Computed values

Task: estimate the r2SCAN+rVV10 result for BaPbRuGe₂ (space group No. 107).
Answer: conventional cell volume 235.6 Å³ and number of atoms in the cell 10

Task: estimate the PBEsol result for orthorhombic BaI₂.
Answer: volume of the unit cell 488.7 Å³ and number of formula units Z 4

Q: What does r2SCAN+rVV10 give for SnTe (space group P63mc)?
A: The volume of the conventional unit cell is 160.6 Å³ and the number of formula units Z is 2.

Q: What does r2SCAN+rVV10 give for C₆H₄BrNO (space group No. 14)?
A: The unit cell volume is 602.7 Å³ and the number of formula units Z is 4.

Q: What does r2SCAN+rVV10 give for Nb₃Mo₁₈Tc₄S₄₇ (space group No. 8)?
A: The volume of the conventional unit cell is 2628 Å³ and the number of atoms in the cell is 144.

Task: estimate the r²SCAN result for La₂Ni₂Zn (space group No. 15).
Answer: cell volume V 407.0 Å³ and number of atoms in the cell 20

Q: What does HSE06 give for KBrF₄ (space group No. 140)?
A: The unit-cell volume is 440.2 Å³, the number of formula units Z is 4 and the volume per atom is 18.34 Å³.

Q: What does GFN1-xTB (tight binding) give for Zr₄S₅Se₂Te (space group No. 156) (remark: doubtful: it relaxed to a cell whose proportions differ from the given one's by over 8%)?
A: The volume of the conventional unit cell is 266.6 Å³ and the number of atoms in the cell is 12.

Q: What does MACE-MPA-0 (machine-learned potential) give for Ga₂Al₂SnO₈ (space group No. 12)?
A: The volume of the conventional unit cell is 300.6 Å³, the number of atoms in the cell is 26 and the volume per atom is 11.56 Å³.

Q: What does HSE12 give for BaLaZn4 (space group P6/mmm)?
A: The unit cell volume is 158.3 Å³ and the number of atoms in the cell is 6.

Task: estimate the r2SCAN+rVV10 result for CdZn₂Sn₃N₆ (space group No. 33).
Answer: cell volume V 673.4 Å³, number of formula units Z 4 and volume per atom 14.03 Å³

Task: estimate the PBE result for PtCu₃ (space group No. 221).
Answer: volume of the conventional unit cell 51.88 Å³, number of atoms in the cell 4 and volume per atom 12.97 Å³